Computed values

compound & space group & theory & position of the reflectivity dip [nm] & reflectivity at the bottom of the spectral dip [%] \\
\hline
GaIr$_{2}$LaGe & P4/nmm, no. 129 & r2SCAN & 620 & 44 \\
AlCuCa & P$\bar{6}$2m, no. 189 & r2SCAN & 420 & 44 \\